Q: What does DFT-r2SCAN give for Fe1 Ge2 Sc2 Zn4 [I4/mmm, tetragonal] (FM ordering)?
A: The volume is 16.9 Å³/atom.

Q: What does DFT-PBEsol give for Cu2 Ge1 S3 Te1 Zn1 [P1, triclinic] (42% unlike-species pairs, P1 ordering)?
A: The volume is 20.1 Å³/atom.

Q: What does DFT-r2SCAN give for Ba1 Ca1 O6 Ti2 [Pmm2, orthorhombic]?
A: The formation energy is -3.40 eV/atom.

Q: What does DFT-r2SCAN give for Ir1 La8 Pd2 Ru1 [P2/m, monoclinic]?
A: The states at Fermi level with spin-orbit coupling is 0.83 per eV per atom.

Q: What does r2SCAN with HSE06 band edges give for an interstitial H atom (H$_{\mathrm{i}}$) in B1 Li1 O2 [I$\bar{4}$2d, tetragonal] (in the growth regime where the defect forms most readily)?
A: The formation energy with Fermi level in mid gap is 3.19 eV.

Task: estimate the DFT-r2SCAN result for Au1 Ca4 In1 N2 [Amm2, orthorhombic].
Answer: elastic constant (C11) 120 GPa, elastic constant (C12) 26.3 GPa, elastic constant (C13) 38.4 GPa, elastic constant (C22) 112 GPa, elastic constant (C23) 28.0 GPa and elastic constant (C33) 75.5 GPa

Task: estimate the DD-RSH-CAM result for a N monovacancy (V$_{\mathrm{N}}$) in orthorhombic BeSiN$_2$ (4a site at (0.08, 0.62, 0.37)).
Answer: transition level above valence band (-1/-2) 6.37 eV, transition level below conduction band (-1/-2) 1.14 eV, transition level above valence band (-2/-3) 6.95 eV and transition level below conduction band (-2/-3) 0.55 eV

Task: estimate the DFT-HSE06 result for Bi5 Cl4 I4 La3 O8 [Cmm2, orthorhombic].
Answer: computed least direct gap 3.12 eV

Task: estimate the r2SCAN+U result for Cu2 Mn1 O7 Sr2 Y1 [Ima2, orthorhombic].
Answer: gap slope with pressure -0.7 meV/GPa, computed gap slope with log volume 0.08 eV, computed least direct gap slope with log volume -1.40 eV, log moment slope with log volume 0.13 and hydrostatic bulk modulus 125 GPa

Task: estimate the DFT-r2SCAN result for V2MoMnB4 [Pmm2].
Answer: elastic constant (C44) 210 GPa, elastic constant (C55) 211 GPa and elastic constant (C66) 262 GPa

Q: What does DFT-r2SCAN give for Cu2Ge [Pnma]?
A: The electrons per atom (filled shells, Cu 3d) is 9.7, the band centre from the Fermi level (filled shells, Cu 3d) is -3.49 eV, the electrons per atom (filled shells, Ge 4s) is 1.6, the band centre from the Fermi level (filled shells, Ge 4s) is -8.79 eV, the electrons per atom (filled shells, Ge 4p) is 3.2 and the band centre from the Fermi level (filled shells, Ge 4p) is -4.15 eV.

Task: estimate the DFT-r2SCAN result for Mg6TiO8 [Fm-3m] (+0.75% uniaxial strain along [001]) (remark: without LO-TO splitting).
Answer: highest zone-center phonon 670 cm-1